The (100) face of Ba2ZrF8 in Pnma (Ba-terminated, with 2 F beneath) was studied in DFT (r2SCAN), where its energy of occupied surface states above the valence band maximum equals 0.21 eV and its mean in-plane tensile surface stress equals 0.0 N/m.
The (111) surface of Ho2O3 in Ia-3 (ending in 3 O over 3 O and 3 O) was studied in DFT (r2SCAN) (remark: 4f levels left out), where its energy of occupied surface states above the valence band maximum equals 0.56 eV, its energy of the lowest unoccupied surface state below the CBM equals 0.43 eV and its mean in-plane tensile surface stress equals 0.8 N/m.
The (100) face of rocksalt BaSe (BaSe-terminated, with BaSe beneath) was studied in r2SCAN+rVV10, where its energy of occupied surface states above the valence band maximum equals 0.15 eV and its mean in-plane tensile surface stress equals 0.6 N/m.
The (0001) surface of BaB2S4 in R-3c (ending in Ba over 3 S) was studied in r2SCAN+rVV10, where its energy of occupied surface states above the valence band maximum equals 0.62 eV and its mean in-plane tensile surface stress equals -0.7 N/m.
Within DFT (r2SCAN), the (20-21) face of Ba2(NO3)(OH)3 in P-62m (terminated by a half layer of OH, with O beneath) is found to have an energy of occupied surface states above the valence band maximum of 0.18 eV and a mean in-plane tensile surface stress of 0.3 N/m.
The (130) surface of CaFeOSe in Cmc21 (ending in O over Fe) was studied in DFT (r2SCAN), where its energy of occupied surface states above the valence band maximum equals 0.27 eV and its mean in-plane tensile surface stress equals 0.4 N/m.
The (110) face of Ruddlesden–Popper Ca3Mn2O7 in Cmc2_1 (terminated by O (out of CaO), with Ca (out of CaO) and O beneath) was studied in r2SCAN+U, where its energy of occupied surface states above the valence band maximum equals 0.46 eV and its mean in-plane tensile surface stress equals 0.8 N/m.
The (10-10) face of BaGa(BO3)F2 in P6_3/m (terminated by a half layer of Ba, with O beneath) was studied in DFT (r2SCAN), where its energy of occupied surface states above the valence band maximum equals 1.02 eV, its energy of the lowest unoccupied surface state below the CBM equals 0.33 eV and its mean in-plane tensile surface stress equals 0.0 N/m.
The (100) face of Gd2GeO5 in Pnma (Ge-terminated, with O, a half layer of O, a half layer of O and Gd beneath) was studied in DFT (r2SCAN), where its energy of occupied surface states above the valence band maximum equals 0.34 eV, its energy of the lowest unoccupied surface state below the CBM equals 2.31 eV and its mean in-plane tensile surface stress equals 1.7 N/m.
The (01-1) surface of MgS2O7 in P-1 (ending in O over S and O) was studied in DFT (r2SCAN), where its energy of occupied surface states above the valence band maximum equals 0.95 eV and its mean in-plane tensile surface stress equals 0.5 N/m.
The (01-15) surface of delafossite CuInO2 in R-3m (ending in half a plane of InO2 over Cu) was studied in DFT (r2SCAN), where its energy of occupied surface states above the valence band maximum equals 0.39 eV, its energy of the lowest unoccupied surface state below the CBM equals 0.17 eV and its mean in-plane tensile surface stress equals 1.3 N/m.
Within r2SCAN+U, the (011) surface of Rb2VO(P2O7) in P212121 (ending in O (out of 3 O) over 2 O (out of 3 O) and RbO) is found to have an energy of occupied surface states above the valence band maximum of 1.40 eV and a mean in-plane tensile surface stress of 0.2 N/m.
Within DFT (r2SCAN), the (100) face of TmPO4 in I4_1/amd (O-terminated, with TmPO2 beneath) (remark: 4f levels left out) is found to have an energy of occupied surface states above the valence band maximum of 0.45 eV, an energy of the lowest unoccupied surface state below the CBM of 0.78 eV and a mean in-plane tensile surface stress of 1.6 N/m.
Within DFT (r2SCAN), the (10-10) face of CNAS (Ca3Al3NbSi2O14) (O-terminated, with Ca beneath) is found to have an energy of occupied surface states above the valence band maximum of 1.10 eV and a mean in-plane tensile surface stress of -1.7 N/m.
The (100) face of Zr2O(AsO4)2 in C2/m (ZrO3-terminated, with O beneath) was studied in DFT (r2SCAN), where its energy of occupied surface states above the valence band maximum equals 0.37 eV and its mean in-plane tensile surface stress equals 1.0 N/m.
The (010) face of CaZnSi2O6 clinopyroxene (terminated by a half layer of O, with Ca beneath) was studied in DFT (r2SCAN), where its energy of occupied surface states above the valence band maximum equals 0.30 eV, its energy of the lowest unoccupied surface state below the CBM equals 0.31 eV and its mean in-plane tensile surface stress equals 1.4 N/m.